Calculated properties

I4/mmm Sr4P2O(001) on Pnma GeS(001); r2SCAN+rVV10; separation work 1.01 J/m2; minimum distance across the interface d_min 2.28 Å; interfacial dipole energy -1.21 eV
FeAl3Si2(100) [Pbcn] with a Li(110) [Im-3m] overlayer, fit 3; r2SCAN+rVV10; separation work 1.89 J/m2; minimum distance across the interface d_min 2.49 Å; work function difference (Li minus FeAl3Si2) -1.26 eV
CaS(100) [Fm-3m] with a CdS(100) [F-43m] overlayer, fit 2; r2SCAN+rVV10; separation work 0.843 J/m2; minimum distance across the interface d_min 2.67 Å; interfacial dipole energy 0.796 eV
BiGaO3(001) [Pcca] with a SiGe(110) [F-43m] overlayer; r2SCAN+rVV10; separation work 1.68 J/m2; minimum distance across the interface d_min 1.64 Å
ZrSi(010) [Cmcm] with a La2BiO2(101) [I4/mmm] overlayer; r2SCAN+rVV10; separation work 1.33 J/m2; minimum distance across the interface d_min 2.64 Å; work function difference (La2BiO2 minus ZrSi) -1.23 eV
K(110) on N-ended TaN(11−21) (ε-TaN structure); r2SCAN+rVV10; ideal work of separation (W_sep) 1.21 J/m2; adhesion work (no more than twice the surface energy of the metal) 0.265 J/m2; θc 0 degrees; metal–substrate distance 1.41 Å
LiTaO3(11-20) [R3c] with a CoSi(110) [P2_13] overlayer; r2SCAN+rVV10 (remark: this method failed a lab check: work of separation); separation work 1.08 J/m2
Ba2ZnAs2(010) [Ibam] with a TaB(010) [Cmcm] overlayer; r2SCAN+rVV10 (remark: this method failed a lab check: work of separation); separation work 1.57 J/m2
Sr2Ta2O7(010) [Cmcm] with a ZnSe(110) [F-43m] overlayer; r2SCAN+rVV10; separation work 0.766 J/m2; minimum distance across the interface d_min 2.09 Å; interfacial dipole energy 1.28 eV
Sb2Se3(100) [Pnma] with a ScAs(100) [Fm-3m] overlayer; r2SCAN+rVV10 (remark: this method failed a lab check: work of separation); separation work 0.484 J/m2
BaMg2As2(10-11) [P-3m1] with a Co(0001) [P6_3/mmc] overlayer; r2SCAN+rVV10 (remark: this method failed a lab check: work of separation); separation work 1.41 J/m2
Cu2ZnGeSe4(001) [I-42m] with a SiSe2(110) [Ibam] overlayer; r2SCAN+rVV10; separation work 0.28 J/m2; minimum distance across the interface d_min 2.54 Å; interfacial dipole energy -1.04 eV